First-principles data

Task: estimate the r²SCAN+U result for monoclinic AgW(PO4)2 (No. 12).
Answer: K0 40 GPa

Task: estimate the r²SCAN+rVV10 result for a cubic HfC(100)/cubic CaO(100) junction, lattice match 2.
Answer: minimum interfacial distance 2.16 angstrom and potential step due to the interface dipole 1.58 eV

Q: What does r²SCAN+rVV10+SOC give for monoclinic Sc4AsSb2Bi (No. 10) (-3.6% biaxial strain in the (001) plane, other dimensions held)?
A: The calculated bandgap is 0.00 eV.

Task: estimate the r2SCAN result for monoclinic K2SrVB5O12 (No. 4).
Answer: K0 51 GPa

Q: What does r2SCAN give for rhombohedral BaCa2Pd9 (No. 166)?
A: The optical dielectric constant (real part, 633 nm) is -3.5 and the ε2 at 633 nm is 22.

Task: estimate the r2SCAN result for monoclinic BaTiO3(001) surface (No. 15) (11.9 Å film).
Answer: surface ionization energy 5.76 eV

Task: estimate the r2SCAN result for hexagonal ThFe5(11-22) surface (No. 191).
Answer: γ_surf 2.07 J/m^2

Q: What does r²SCAN+U give for monoclinic Fe3O2(BO3) (No. 10)?
A: The hole eff. mass (a direction) is 2.9 m_e.

Task: estimate the r²SCAN0 result for monoclinic PS2 (No. 5) (on the lattice of AsS2).
Answer: calculated bandgap 3.55 eV

Q: What does LDA give for In3AlSe6 (Cm)?
A: The calculated largest gap near EF is 0.323 eV and the calculated occupied-unoccupied gap is 0.323 eV.

Task: estimate the r2SCAN result for tetragonal YGaSn2 (No. 139).
Answer: color coordinate L* 88, color coordinate a* -3, colour coordinate b* -1 and chroma in the CIE L*a*b* colour space 3

Task: estimate the r2SCAN result for cubic MnGaCr4S8 (No. 216) (at 600 K).
Answer: frequency ω at which the normalized cumulative κL of 100 nm grains reaches 50% 71 1/cm and frequency ω at which the normalized cumulative κL of 100 nm grains reaches 90% 183 1/cm

Task: estimate the r2SCAN result for rhombohedral PdCu (No. 166) (on the lattice of PdAg).
Answer: in-plane ρλ product 8.026 10⁻¹⁶ Ω m² and ρ0λ along c 12.59 10⁻¹⁶ Ω m²

Task: estimate the r²SCAN+rVV10 result for Ag2Cd7S8 (I-4m2).
Answer: theoretical density 5.00 g/cc, energy relative to competing phases 55 meV atom⁻¹ and cohesive energy 2.98 eV/atom

Task: estimate the r²SCAN with HSE06 band edges result for a chromium dopant on a zirconium site (CrZr) in ordered Hf0.5Zr0.5O2 (No. 65) (in the growth that favours it most).
Answer: defect formation energy at the valence band maximum (q = 0) 1.10 eV, defect formation energy at the valence band maximum (q = -1) 2.75 eV and defect formation energy at the valence band maximum (q = -2) 7.45 eV

Task: estimate the r2SCAN result for orthorhombic KMg2ReN4 (No. 31).
Answer: mh* along c 3.1 m_e, hole effective mass along the b axis 4.5 m_e and hole eff. mass (a direction) 4.7 m_e

Q: What does r²SCAN+U give for orthorhombic FeAl2O4 (No. 74)?
A: The closest Al–O contact distance is 1.78 angstrom and the closest Fe–O contact distance is 2.07 angstrom.

Task: estimate the r²SCAN+rVV10 with HSE06 band edges result for a TeO2/ZrNI heterobilayer (remark: this method failed a lab check: barrier for holes).
Answer: valence band discontinuity ΔEv (positive if higher in ZrNI) 1.259 eV

Q: What does r²SCAN+rVV10 give for orthorhombic NH4CH2NS2 (No. 29)?
A: The energy offset between the first and second valence bands is 0.00 eV.

Task: estimate the r²SCAN with HSE06 band edges result for crystalline Al3V on top of amorphous Al2O3, interfacial oxygen 7 nm⁻² (remark: a learned potential made the glass; doubtful).
Answer: Schottky barrier Φp 4.733 eV

Q: What does r2SCAN give for Ba4ZnSi3 (Pmm2)?
A: The 5d-projected local density of states at the Fermi level per eV per barium atom is 0.33, the 3d-projected local density of states at the Fermi level per eV per zinc atom is 0.004 and the 3p-projected local density of states at the Fermi level per eV per silicon atom is 0.13.

Task: estimate the r2SCAN result for orthorhombic Ca2BiSb2 (No. 71).
Answer: lowest Γ-point phonon frequency excluding acoustic modes (imaginary reported as negative) 55.81 1/cm

Task: estimate the Boltzmann equation in r²SCAN result for rhombohedral Ti5Ni4CuGaGe4 (No. 160) (temperature: 300).
Answer: r²SCAN-calculated mean κph at 300 K 18.7 W/(m·K), lowest principal lattice thermal conductivity at 300 K from the phonon Boltzmann equation with r2SCAN force constants 16.73 W/(m·K), ratio of maximum to minimum directional lattice thermal conductivity at 300 K from the Boltzmann transport equation with the r2SCAN functional 1.17, mean ratio of phonon line width to phonon frequency at 300 K (DFT-BTE, r2SCAN) 0.34 % and fractional contribution of intermode tunnelling to κph at T = 300 K from the phonon Boltzmann equation in r2SCAN 1.72 %

Task: estimate the r²SCAN+U result for SmFeGe2O7 (P21/c).
Answer: formation energy -2.35 eV/atom